First-principles data

1. CdIn3AsTe4 in P1: r2SCAN+rVV10 lowest optical phonon frequency at Γ 50 cm⁻¹, highest zone-centre vibrational frequency including the LO shift 225 cm⁻¹, highest principal value of the static permittivity tensor ε(0) 12.6